Computed values

Compound  Symmetry  Method  Result
ZrTa4C5  C2/m, no. 12  DFT-PBE  unit cell volume (20 atoms) 230.7 Å³
Sc3InGa2N6  C2/m  PET-OMAD-S (machine-learned potential)  unit cell volume 260.0 Å³; number of atoms in the cell 24; volume per atom 10.83 Å³
Sr2SnAs2  Immm, no. 71  DFT-PBEsol  unit cell volume 268.7 Å³; number of atoms in the cell 10; volume per atom 26.87 Å³
ZrIrLiAl  F-43m, no. 216  DFT-PBEsol  unit cell volume 245.7 Å³; number of formula units Z 4